Simulation summary

Calculations on the Ti-Au-Al compound TiAuAl (F4̄3m, #216) with r2SCAN+D3(BJ)-ATM yield a unit cell volume of 221.5 Å³ and a number of atoms in the cell of 12.
With PBEsol, we obtain for Cu₂SiSTeSe (P2₁, #4) a conventional cell volume (Z = 2) of 247.3 Å³ and a volume per atom of 20.60 Å³.
With LAK, we obtain for XA-type Fe₂CoSi a unit cell volume (Z = 4) of 183.5 Å³ and a volume per atom of 11.47 Å³.
With r2SCAN+rVV10, we obtain for Cs₃Sn₂Br₃Cl₄ (Immm, #71) a unit cell volume of 911.8 Å³ and a number of atoms in the cell of 24.
With r²SCAN, we obtain for the Mn-Ag compound MnAg₃ (P4/mmm, #123) a cell volume V (4 atoms) of 67.56 Å³.
With HSE06, we obtain for barium zinc oxide (Ba₃ZnO₄) (Pnma, #62) a unit cell volume of 573.8 Å³ and a number of atoms in the cell of 32.
Calculations on Bi₂Se₂Te (R3m, #160) with CHGNet 0.3.0+D3(BJ) (machine-learned potential) (remark: doubtful: it relaxed to a cell whose proportions differ from the given one's by over 8%) yield a unit-cell volume (hexagonal axes, 15 atoms) of 442.7 Å³.
Calculations on 2H-GaP with GFN1-xTB (tight binding) yield a cell volume V of 90.14 Å³, a number of atoms in the cell of 4 and a volume per atom of 22.54 Å³.
With vdW-DF2, we obtain for chalcopyrite CdSiAs₂ (I4̄2d, #122) a conventional cell volume of 430.7 Å³ and a number of atoms in the cell of 16.
With PET-OMAD-S (machine-learned potential), we obtain for Ag2GeSbS4 (Pmn21) a cell volume V of 353.7 Å³ and a number of formula units Z of 2.
Calculations on yttrium niobium oxide (YNbO₄) (P2₁, #4) with SevenNet-l3i5 (machine-learned potential) yield a unit-cell volume of 150.4 Å³ and a number of formula units Z of 2.
Calculations on Sn₃Ge₂SiC₂ (Pm, #6) with PBEsol yield a unit cell volume of 167.9 Å³ and a number of formula units Z of 1.
Calculations on NaScGe₂O₆ (C2/c, #15) with HSE06 yield a volume of the unit cell of 502.3 Å³ and a number of formula units Z of 4.
Calculations on AgHg₂InSe₂S₂ (Cm, #8) with HISS yield a unit cell volume (Z = 2) of 425.2 Å³ and a volume per atom of 26.58 Å³.
With HSE06, we obtain for the Ca-Cu-Zn-Al compound CaCuZnAl (R3m, #160) a unit cell volume (hexagonal axes) of 247.5 Å³ and a number of atoms in the cell of 12.
Calculations on Pd4TeS7 (R3) with PBE yield a volume of the conventional unit cell (hexagonal axes) of 671.6 Å³, a number of atoms in the cell of 36 and a volume per atom of 18.65 Å³.